Simulation summary

Be<sub>2</sub>SnSiP<sub>4</sub> (space group I-4, #82), +1% biaxial strain parallel to (001) / vdW-DF3-opt1 / calculated band gap: 0.87 eV
Mg2Ni7 (space group C2/m) / r²SCAN / elastic tensor component C<sub>44</sub>: 60.4 GPa / elastic tensor component C<sub>55</sub>: 70.1 GPa / elastic tensor component C<sub>66</sub>: 70.9 GPa / elastic tensor component C<sub>15</sub>: -20.3 GPa / elastic tensor component C<sub>25</sub>: 11.9 GPa / elastic tensor component C<sub>35</sub>: -12.0 GPa